Simulation summary

According to r2SCAN+rVV10, CsLuCdTe3 in No. 63 has a Lu quadrupolar coupling constant C_Q (absolute value) of 823 MHz, a frequency of the uppermost Lu NQR line of 176 MHz, a V_zz(Cd) of -4.92 ×10²¹ V/m² and a quadrupole asymmetry parameter for cadmium of 0.50.